DFT results

MgSnAsP [I2$_1$2$_1$2$_1$], C-for-P substitution; r2SCAN+rVV10 with HSE06 band edges; no. of unpaired electrons for defect charge 0: 1; no. of unpaired electrons for defect charge -1: 0.00
Pd(IO$_3$)$_2$ (palladium iodate) [Pbca], S-for-O substitution, 8c (0.12, 0.68, 0.61); r2SCAN+rVV10 with HSE06 band edges; no. of unpaired electrons for defect charge +1: 1; no. of unpaired electrons for defect charge 0: 0.00
CaAlTaO5 [C2/c], O vacancy, site 8f at 0.19 0.44 0.91; r2SCAN with HSE06 band edges; no. of unpaired electrons for defect charge +2: 0.00; no. of unpaired electrons for defect charge 0: 0.00; no. of unpaired electrons for defect charge -1: 1
In$_2$GaF$_5$ [C2/c], Sn-for-In substitution; r2SCAN+rVV10 with HSE06 band edges (remark: further charges may be stable); no. of unpaired electrons for defect charge +1: 0.00; no. of unpaired electrons for defect charge 0: 1
GaAlP$_2$ [R3m], interstitial Al; r2SCAN with HSE06 band edges (remark: further charges may be stable); no. of unpaired electrons for defect charge +3: 0.00; no. of unpaired electrons for defect charge +2: 1; no. of unpaired electrons for defect charge +1: 0.00
BeSnP$_2$ [I$\bar{4}$2d], interstitial Sn; r2SCAN with HSE06 band edges; no. of unpaired electrons for defect charge +3: 1; no. of unpaired electrons for defect charge +2: 0.00; no. of unpaired electrons for defect charge 0: 0.00
CaGe2O5 [Pbam], Ca vacancy; r2SCAN with HSE06 band edges; no. of unpaired electrons for defect charge +3: 1; no. of unpaired electrons for defect charge +2: 0.00; no. of unpaired electrons for defect charge -1: 1; no. of unpaired electrons for defect charge -2: 0.00
Hg$_2$(AsO$_4$)F [C2/c], interstitial O; r2SCAN with HSE06 band edges; no. of unpaired electrons for defect charge +2: 0.00; no. of unpaired electrons for defect charge +1: 1; no. of unpaired electrons for defect charge 0: 0.00; no. of unpaired electrons for defect charge -1: 1; no. of unpaired electrons for defect charge -2: 0.00
Ca$_2$Ge$_3$O$_8$ [C2/m], Sb-for-Ge substitution, 4h site at (0, 0.26, 0.5); r2SCAN with HSE06 band edges; no. of unpaired electrons for defect charge +1: 0.00; no. of unpaired electrons for defect charge 0: 1; no. of unpaired electrons for defect charge -1: 0.00
YOF (yttrium oxyfluoride) [P2$_1$/c], interstitial F; r2SCAN with HSE06 band edges (remark: further charges may be stable); no. of unpaired electrons for defect charge 0: 1; no. of unpaired electrons for defect charge -1: 0.00
fergusonite yttrium niobate, Fe-for-Nb substitution; r2SCAN with HSE06 band edges; no. of unpaired electrons for defect charge +1: 2; no. of unpaired electrons for defect charge 0: 3; no. of unpaired electrons for defect charge -1: 4; no. of unpaired electrons for defect charge -2: 5; no. of unpaired electrons for defect charge -3: 4
chalcopyrite copper gallium diselenide, Se-on-Ga antisite defect; r2SCAN with HSE06 band edges; no. of unpaired electrons for defect charge +1: 0.00; no. of unpaired electrons for defect charge 0: 1; no. of unpaired electrons for defect charge -1: 0.00
ZnGeAsP [Cc], Eu-for-Zn substitution; r2SCAN with HSE06 band edges (remark: further charges may be stable); no. of unpaired electrons for defect charge +1: 6; no. of unpaired electrons for defect charge 0: 7
delta-gallium selenide [P6$_3$mc], N-for-Se substitution, 2b site (1/3, 2/3, 0.61); r2SCAN+rVV10 with HSE06 band edges; no. of unpaired electrons for defect charge 0: 1; no. of unpaired electrons for defect charge -1: 0.00
WOF$_4$ (tungsten oxytetrafluoride) [I4], O-site vacancy; r2SCAN+rVV10 with HSE06 band edges (remark: further charges may be stable); no. of unpaired electrons for defect charge +2: 0.00; no. of unpaired electrons for defect charge +1: 1
Al$_2$TeSe$_2$ [I4$_1$md], N-for-Te substitution; r2SCAN+rVV10 with HSE06 band edges; no. of unpaired electrons for defect charge 0: 1; no. of unpaired electrons for defect charge -1: 0.00